Task: estimate the vdW-DF result for Al3NiRu (space group I4mm, #107) (remark: doubtful: it includes the strain energy of another functional's geometry).
Answer: energy relative to the Cmmm order -41.62 meV/atom